Simulation summary

C10H8N2O2 [Pc, No. 7] by r2SCAN+rVV10 -> energy offset between the first and second valence bands 0.00 eV
C5H5NICl [P-1] by r2SCAN+rVV10 -> energy offset between the first and second valence bands 0.00 eV
NaLi2TaO4 [I-42m] by r2SCAN -> energy offset between the first and second valence bands 0.03 eV
K2TcN3 [Cmcm, No. 63] by r2SCAN -> energy offset between the first and second valence bands 0.00 eV
Rb4In2S5 [P-1] by r2SCAN+rVV10 -> energy offset between the first and second valence bands 0.13 eV
C7H10Cl3NO4 [P31, No. 144] by r2SCAN+rVV10 -> energy offset between the first and second valence bands 0.00 eV
YCuTe2 [Pnma, No. 62] by r2SCAN+rVV10 -> energy offset between the first and second valence bands 0.00 eV
C6H4N6 [P21/c, No. 14] by r2SCAN+rVV10 -> energy offset between the first and second valence bands 0.00 eV
CaBO2(OH) [P21, No. 4] by r2SCAN -> energy offset between the first and second valence bands 0.46 eV
hexagonal ZnIn2S4 [P-3m1] by r2SCAN+rVV10 -> energy offset between the first and second valence bands 0.00 eV
SrCa2F6 [I4/mmm, No. 139] by r2SCAN -> energy offset between the first and second valence bands 0.00 eV
Au2ZrTe3 [C2/m] by r2SCAN+rVV10 -> energy offset between the first and second valence bands 0.09 eV
KICl4 [I4/mcm, No. 140] by r2SCAN+rVV10 -> energy offset between the first and second valence bands 0.00 eV
Rb4Ag2SbAs [Amm2, No. 38] by r2SCAN+rVV10 -> energy offset between the first and second valence bands 0.14 eV
FrLiMgPo2 [I-4m2, No. 119] by r2SCAN+rVV10 -> energy offset between the first and second valence bands 0.00 eV
Ba2TiSe5 [P21/c] by r2SCAN+rVV10 -> energy offset between the first and second valence bands 0.00 eV
Li2Pb2WO6 [P-3, No. 147] by r2SCAN+rVV10 -> energy offset between the first and second valence bands 0.77 eV
K3ScTe3 [C2/m] by r2SCAN+rVV10 -> energy offset between the first and second valence bands 0.04 eV
Sn2O3 [R-3, No. 148] by r2SCAN+rVV10 -> energy offset between the first and second valence bands 2.06 eV
Rb2TeO4 [C2/m] by r2SCAN -> energy offset between the first and second valence bands 0.08 eV
C5H10Br2O2 [P21/c, No. 14] by r2SCAN+rVV10 -> energy offset between the first and second valence bands 0.00 eV
Ca6ZrO8 [Fm-3m, No. 225] by r2SCAN -> energy offset between the first and second valence bands 0.00 eV
In(NH3)2F3 [C2/m, No. 12] by r2SCAN+rVV10 -> energy offset between the first and second valence bands 0.71 eV
NaAgCO3 [C2/c, No. 15] by r2SCAN -> energy offset between the first and second valence bands 0.00 eV